Simulation summary

1. VGaCGe in P3m1: DFT (LDA) (remark: another spin order may be lower) net magnetic moment 0.76 μB per formula unit
2. Ge4Ir4Sb2S7 in Cmc21: DFT-PBEsol magnetic moment per formula unit 0.00 μB
3. C28H28CoN2O12 in P-1: r2SCAN+rVV10 magnetic moment 3.00 μB per formula unit
4. Co-Ni-Ag compound Co2NiAg in P2_1/m: BEEF-vdW (remark: another spin order may be lower) net magnetic moment 3.85 μB per formula unit